DFT results

At the r²SCAN level, PdIBr [#19] shows a volume of the unit cell (24 atoms) of 757.7 Å³ and a volume per atom of 31.57 Å³.
According to GGA-PBEsol, AuSbS2 [#166] has a volume of the unit cell (hexagonal axes, 12 atoms) of 238.0 Å³.
According to r²SCAN, V4CrW [P2/m] has a volume of the unit cell (6 atoms) of 80.01 Å³ and a volume per atom of 13.33 Å³.
According to r²SCAN, W2SiC [#123] has a volume of the unit cell of 52.08 Å³, a number of atoms in the cell of 4 and a volume per atom of 13.02 Å³.
According to r2SCAN+rVV10, SnPb6Na [#225] has a volume of the unit cell of 934.1 Å³ and a number of formula units Z of 4.
At the GGA-PBE level, D022-TiGa3 [I4/mmm] shows a volume of the unit cell (Z = 2) of 127.4 Å³ and a volume per atom of 15.93 Å³.
According to r2SCAN+rVV10, GeTe (germanium monotelluride) [#198] has a volume of the unit cell of 218.4 Å³, a number of atoms in the cell of 8 and a volume per atom of 27.30 Å³.
At the r2SCAN+D3(BJ) level, PtTiSc [#189] shows a volume of the unit cell (Z = 3) of 164.0 Å³ and a volume per atom of 18.22 Å³.
According to r2SCAN+rVV10, HgBaCsBr5 [#15] has a volume of the unit cell (Z = 4) of 1344 Å³ and a volume per atom of 42.01 Å³.
According to r²SCAN, Zn2Pb6TeSSe6 [#107] has a volume of the unit cell of 887.4 Å³ and a number of atoms in the cell of 32.
At the r²SCAN level, Cd3MgSe4 [#156] shows a volume of the unit cell of 225.8 Å³, a number of formula units Z of 1 and a volume per atom of 28.23 Å³.
At the vdW-DF-cx level, SrPbSi [Pnma] shows a volume of the unit cell (12 atoms) of 339.6 Å³ and a volume per atom of 28.30 Å³.